First-principles data

| formula | symmetry | case | lab value | method | remark | result |
|---|---|---|---|---|---|---|
| δ-Y<sub>2</sub>S<sub>3</sub> | P2<sub>1</sub>/m | - | formation enthalpy -1180 kJ/mol (298 K) | rev-vdW-DF2 | - | formation energy from the elements -2.22 eV per atom |
| TaTiSi<sub>2</sub>C<sub>4</sub> | P3m1 | - | - | PBEsol | - | lowest zone-centre optic mode frequency (negative when imaginary) 71.50 1/cm |
| Ti-Ru-Rh compound Ti<sub>6</sub>RuRh | I4/mmm | - | - | r²SCAN | - | single-crystal elastic constant C33 202.8 GPa; single-crystal elastic constant C44 79.05 GPa; Poisson's ratio (Hill) 0.300; longitudinal wave speed c<sub>L</sub> in a polycrystal 6.141 km/s; transverse acoustic velocity v<sub>T</sub> in polycrystalline form 3.281 km/s; Debye characteristic temperature from elastic data 435.3 K |
| Sc-Mg compound Sc<sub>5</sub>Mg<sub>3</sub> | P4/mmm | - | - | r²SCAN | metallic, and in good metals electrons carry most of the heat | B/G 1.74; longitudinal wave speed c<sub>L</sub> 5.94 km/s; transverse sound velocity 3.39 km/s; average speed of sound 3.77 km/s; Debye temperature 389 K; minimum lattice thermal conductivity κ<sub>min</sub> 0.85 W m-1 K-1 |
| copper magnesium telluride Cu<sub>2</sub>MgTe<sub>2</sub> | R-3m | - | - | HSE06 | - | theoretical bandgap 1.60 eV |
| Y2CrN4 | P21/m | holes | - | r²SCAN + SOC | - | Seebeck coefficient (1e+18 cm⁻³ doping, 600 K) 688 μV K⁻¹; Seebeck coefficient (1e+19 cm⁻³ doping, 600 K) 490 μV K⁻¹; Seebeck coefficient (1e+20 cm⁻³ doping, 600 K) 293 μV K⁻¹; Seebeck coefficient (1e+21 cm⁻³ doping, 600 K) 104 μV K⁻¹ |
| Hf2TiAl3 | P63/mmc | - | - | r²SCAN | - | density of states at the Fermi energy 0.66 per eV per atom |
| Sc-Ag-Sn compound Sc<sub>8</sub>Ag<sub>2</sub>Sn | C2/m | - | - | r²SCAN | - | density of states at the Fermi level with spin-orbit coupling 0.62 per eV per atom |
| yttrium vanadium oxide YVO<sub>4</sub> | Cmcm | F<sub>O</sub> defect, at (0, 0.26, 0.06), Wyckoff 8f, defect E<sub>form</sub> minimized over allowed chemical potentials | - | r²SCAN with HSE06 band edges | further charges may be stable | formation energy (charge +1, Fermi level at VBM) -2.26 eV; formation energy (charge 0, Fermi level at VBM) 1.22 eV |
| NaICl<sub>3</sub> | C2/m | - | - | r²SCAN+rVV10 | - | electron DOS effective mass 3.3 m₀; N<sub>C</sub> (300 K) 1.5e+20 cm⁻³; energy separation to the next conduction band 1.30 eV; hole effective mass m<sub>h</sub>* 7.6 m₀; DOS effective mass m*<sub>DOS</sub> (holes) 11 m₀; valence band effective density of states N<sub>v</sub> at 300 K 9.6e+20 cm⁻³ |
| barium palladium telluride BaPdTe | I4<sub>1</sub>md | holes | - | HSE06 + SOC | - | Seebeck coefficient (1e+18 cm⁻³ doping, 900 K) 583 μV K⁻¹; Seebeck coefficient (1e+19 cm⁻³ doping, 900 K) 490 μV K⁻¹; Seebeck coefficient (1e+20 cm⁻³ doping, 900 K) 297 μV K⁻¹; Seebeck coefficient (1e+21 cm⁻³ doping, 900 K) 121 μV K⁻¹ |
| IrAu3Zn4 | P4/mmm | - | - | r²SCAN | - | volume-specific absorption cross-section σ<sub>abs</sub>/V of a small sphere in H₂O (400–700 nm) 20 μm²/μm³; volume-specific absorption cross-section σ<sub>abs</sub>/V of a small sphere in H₂O (700–1350 nm) 2.9 μm²/μm³ |
| Hf<sub>2</sub>Zr<sub>2</sub>CN<sub>3</sub> | P4mm | - | - | PET-OMat-S (machine-learned potential) | - | isotropic shear modulus μ (Hill approximation) 152.0 GPa; E<sub>VRH</sub> 374.9 GPa; single-crystal elastic constant C11 431.8 GPa; single-crystal elastic constant C12 173.0 GPa; single-crystal elastic constant C13 101.9 GPa; single-crystal elastic constant C33 489.7 GPa |
| Pt<sub>2</sub>Ge<sub>3</sub>(100)/Mo<sub>3</sub>Ge(111) | - | - | - | r²SCAN+rVV10 | - | ideal work of separation 4.20 J m-2; shortest distance across the interface 2.50 Å |
| Ag<sub>2</sub>CdSiTe<sub>3</sub>Se | Cm | - | - | r²SCAN+rVV10 | - | mean atomic volume 29.4 Å^3/atom |
| Sr<sub>4</sub>O(SeO<sub>3</sub>)Se<sub>2</sub> | Pm | - | - | r²SCAN | - | elastic tensor component C<sub>44</sub> 29.7 GPa; elastic tensor component C<sub>55</sub> 20.1 GPa; elastic tensor component C<sub>66</sub> 15.9 GPa; elastic tensor component C<sub>15</sub> -2.2 GPa; elastic tensor component C<sub>25</sub> 1.3 GPa; elastic tensor component C<sub>35</sub> -4.6 GPa |
| Bi<sub>2</sub>O<sub>2</sub>(SeO<sub>4</sub>) | Ccce | V<sub>Bi</sub> defect, Δμ from equilibrium with the host's decomposition products | - | r²SCAN with HSE06 band edges | further charges may be stable | formation energy (E<sub>F</sub> = E<sub>g</sub>/2) 1.47 eV |
| CuAu(101) bonded to YVO<sub>4</sub>(110) | - | - | - | r²SCAN+rVV10 with HSE06 band edges | - | electron barrier height 0.414 eV |
| P-3m1 ZrS2(0001) on Fd-3m Si(111) | - | - | - | r²SCAN+rVV10 with HSE06 band edges | - | hole barrier from ZrS<sub>2</sub> into Si -0.687 eV; electron barrier from Si into ZrS<sub>2</sub> -0.132 eV |
| europium bismuth vanadium oxide EuBi<sub>3</sub>V<sub>4</sub>O<sub>16</sub> | P-4m2 | - | - | r²SCAN | - | total magnetic moment per atom 0.25 μ_B/atom |
| BaLi4Se3 | Cmcm | - | - | HSE06 | - | theoretical minimum direct band gap 3.460 eV |
| alpha-HgCrO<sub>4</sub> | - | - | - | r²SCAN | - | electron DOS effective mass 6.1 m₀; N<sub>C</sub> (300 K) 3.8e+20 cm⁻³; energy separation to the next conduction band 0.00 eV; hole effective mass m<sub>h</sub>* 1.9 m₀; DOS effective mass m*<sub>DOS</sub> (holes) 3.9 m₀; valence band effective density of states N<sub>v</sub> at 300 K 1.9e+20 cm⁻³ |
| Li<sub>2</sub>EuGeS<sub>4</sub> | I-42m | - | - | r²SCAN shifted to the HSE06 gap | - | theoretical absorption onset relative to the band gap 0.10 eV; direct absorption onset at α = 10 μm⁻¹ 3.01 eV; direct absorption coefficient at 589 nm 0.00 per μm; ideal PCE at 0.5 μm absorber thickness (direct transitions only) 16.2 % |
| Fe-Ni compound Fe<sub>3</sub>Ni<sub>2</sub> | R-3m | - | - | r²SCAN | - | unscreened free-electron (Drude) plasma energy 6.75 eV; lowest of the three principal unscreened plasma energies 6.11 eV; energy of the lowest-lying plasmon 11.51 eV; plasmonic FOM (−Re ε/Im ε) at 633 nm 0.31; opaque-surface solar absorptance α<sub>sol</sub> 34 %; T<sub>lum</sub> (film thickness 10 nm) 23 % |
| La-Co-Al compound La<sub>12</sub>Co<sub>6</sub>Al | Im-3 | - | - | r²SCAN + SOC | - | magnetocrystalline anisotropy constant 0.10 MJ/m³; magnetocrystalline anisotropy energy 0.056 meV per magnetic atom |
| barium indium telluride Ba<sub>2</sub>InTe<sub>4</sub> | P-1 | - | - | HSE06 | - | theoretical minimum direct energy gap 1.18 eV; theoretical band gap with SOC 1.09 eV; theoretical minimum vertical band gap in the presence of SOC 1.09 eV |
| Ag-Au-In compound AgAu<sub>4</sub>In | Cmmm | - | - | r²SCAN | elastically unstable | calculated density 15.3 g/cm³ |
| Co-Ti-In compound Co<sub>2</sub>TiIn | P4/mmm | - | - | r²SCAN | - | elastic tensor component C<sub>11</sub> 241 GPa; elastic tensor component C<sub>12</sub> 91.6 GPa; elastic tensor component C<sub>13</sub> 89.6 GPa; elastic tensor component C<sub>33</sub> 219 GPa; elastic tensor component C<sub>44</sub> 91.8 GPa; elastic tensor component C<sub>66</sub> 101 GPa |
| Rb<sub>3</sub>Bi<sub>2</sub>SbTe<sub>6</sub> | C2/m | - | - | r²SCAN+rVV10 shifted to the HSE06 gap | - | RI (λ = 589 nm, ⊥ ab plane) 3.68; b-axis refractive index at 589 nm 5.20; refractive index along the a axis at 589 nm 5.21 |
| BF<sub>2</sub> | P2<sub>1</sub>/c | under 2 GPa pressure | - | mBEEF | - | theoretical bandgap 5.50 eV |
| cubic BaF<sub>2</sub> | Fm-3m | holes | - | r²SCAN + SOC | The holes are so heavy that they may hop rather than move in bands, which the calculation assumes | Seebeck coefficient (1e+18 cm⁻³ doping, 300 K) 883 μV K⁻¹; Seebeck coefficient (1e+19 cm⁻³ doping, 300 K) 684 μV K⁻¹; Seebeck coefficient (1e+20 cm⁻³ doping, 300 K) 486 μV K⁻¹; Seebeck coefficient (1e+21 cm⁻³ doping, 300 K) 287 μV K⁻¹ |
| calcium iron platinum silicide Ca<sub>2</sub>FePt<sub>3</sub>Si<sub>4</sub> | P-4m2 | - | - | r²SCAN | - | bulk modulus B 126 GPa |